Simulation summary

[DFT-r2SCAN] NaEuCoH6 in F-43m: maximum hydrogen nuclear quadrupole resonance (NQR) frequency = 0.051 MHz
[r²SCAN+rVV10] NaSn2Sb2 in R-3m, #166: maximum antimony nuclear quadrupole resonance (NQR) frequency = 26.2 MHz
[r²SCAN+U] BaLaFeTiO6 in F-43m, #216: maximum titanium nuclear quadrupole resonance (NQR) frequency = 0.046 MHz, electric field gradient (EFG) Vzz at oxygen nuclei = -3.62 ×10²¹ V/m², η of the EFG at O = 0.30, absolute value of eQV_zz/h at the oxygen nucleus = 2.24 MHz, maximum oxygen nuclear quadrupole resonance (NQR) frequency = 0.660 MHz